DFT results

crystal, symmetry, method, result
La3AlSe6, Cmc21, r²SCAN, unit-cell volume 1184 Å³; number of formula units Z 4; volume per atom 29.61 Å³
Cs2Mg15H32, #12, r²SCAN+rVV10, cell volume 1132 Å³; number of formula units Z 2
YLuP4C4, P4/m, PBEsol, unit cell volume (10 atoms) 146.2 Å³; volume per atom 14.62 Å³
ScTl3V2O8, #164, PBE+U, volume of the unit cell (14 atoms) 227.6 Å³
CsNaMg2P2, #99, r²SCAN, unit-cell volume 163.1 Å³; number of atoms in the cell 6
Mg17La2Mn4, #8, PBE, cell volume V 1039 Å³; number of atoms in the cell 46
FeAuSe2, Pna21, r²SCAN, volume of the unit cell 379.4 Å³; number of atoms in the cell 16
BaAl2SnO6, #123, PBE, conventional cell volume 110.5 Å³; number of atoms in the cell 10
HgInSbS, #8, PBEsol, unit cell volume (Z = 2) 241.7 Å³; volume per atom 30.22 Å³
Pb2Zn3S3Te2, R3m, PET-MAD-S 1.6 (machine-learned potential), unit cell volume (hexagonal axes) 850.7 Å³; number of atoms in the cell 30
VReCl6, #162, r²SCAN+U+rVV10, cell volume V 191.5 Å³; number of atoms in the cell 8
WMoN2, #25, PBEsol, cell volume (4 atoms) 40.07 Å³
Zr2NiRu, Fm-3m, r²SCAN, cell volume V (16 atoms) 271.4 Å³; volume per atom 16.96 Å³
vacancy-ordered double perovskite cesium hexabromostannate(IV), -, BEEF-vdW, unit cell volume 1466 Å³; number of formula units Z 4; volume per atom 40.73 Å³
CsRb2Au3Bi2, #166, r²SCAN+rVV10, cell volume V (hexagonal axes) 814.1 Å³; number of atoms in the cell 24
CeFe4Pd11, C2/m, r²SCAN, unit cell volume (Z = 2) 482.6 Å³
rock-salt lead monoselenide, -, PBE, unit-cell volume 240.4 Å³; number of formula units Z 4
RhCoCuNi, #8, SevenNet-0 (machine-learned potential), unit cell volume (32 atoms) 387.1 Å³
Ir5HgPb2Sn4, #164, r²SCAN, unit cell volume (Z = 1) 255.5 Å³
Y3AlO6, #146, MACE-MPA-0 (machine-learned potential), "unit-cell volume (hexagonal axes, 30 atoms) 390.4 Å³; volume per atom 13.01 Å³"
nevskite (bismuth monoselenide), -, SevenNet-l3i5+D3(BJ) (machine-learned potential), unit cell volume 350.3 Å³; number of atoms in the cell 12
CaMgAuGa, Amm2, r²SCAN, unit cell volume (16 atoms) 343.8 Å³; volume per atom 21.49 Å³
Cu2Sn, #194, r²SCAN, cell volume V (6 atoms) 94.03 Å³; volume per atom 15.67 Å³
Mo2SnSe6, #8, rev-vdW-DF2, volume of the conventional unit cell 404.3 Å³; number of atoms in the cell 18